Within DFT (r2SCAN), SrSnF6 [R-3] is found to have an energy above the ground-state hull of 14 meV per atom, an energy of cohesion of 4.61 eV atom⁻¹, a mass density of 5.05 g/cc and a formation enthalpy with spin-orbit coupling of -3.318 eV atom⁻¹. Within DFT (r2SCAN), CrNa₃H₆ [#148] is found to have an energy above the ground-state hull of 0.0 meV per atom, an energy of cohesion of 2.33 eV atom⁻¹ and a mass density of 1.88 g/cc. Within DFT (r2SCAN), AlBeAcO₄ [#82] is found to have an energy above the ground-state hull of 96 meV per atom, an energy of cohesion of 6.51 eV atom⁻¹, a mass density of 5.78 g/cc and a formation enthalpy with spin-orbit coupling of -3.322 eV atom⁻¹. Within r²SCAN+rVV10, PuIn₂AcTe₄ [#10] is found to have an energy above the ground-state hull of 89 meV per atom, an energy of cohesion of 3.93 eV atom⁻¹, a mass density of 6.83 g/cc and a formation enthalpy with spin-orbit coupling of -1.053 eV atom⁻¹. Within r²SCAN+rVV10, Rb3SBr [Pnma] is found to have an energy above the ground-state hull of 34 meV per atom, an energy of cohesion of 2.91 eV atom⁻¹ and a mass density of 3.22 g/cc. Nb₂CaO₆ [#162] was studied in DFT (r2SCAN), where its energy above the ground-state hull equals 47 meV per atom, its energy of cohesion equals 6.64 eV atom⁻¹ and its mass density equals 4.48 g/cc. Measurements on Nb2CaO6 (Pbcn) find a density of 4.76 g/cm³ (from XRD lattice parameters). ScTlP₂S₆ [#43] was studied in r²SCAN+rVV10, where its energy above the ground-state hull equals 2 meV per atom, its energy of cohesion equals 4.05 eV atom⁻¹, its mass density equals 3.05 g/cc and its formation enthalpy with spin-orbit coupling equals -0.817 eV atom⁻¹. TiPbAg₂F₈ [#10] was studied in DFT (r2SCAN), where its energy above the ground-state hull equals 53 meV per atom, its energy of cohesion equals 4.23 eV atom⁻¹, its mass density equals 5.74 g/cc and its formation enthalpy with spin-orbit coupling equals -2.504 eV atom⁻¹.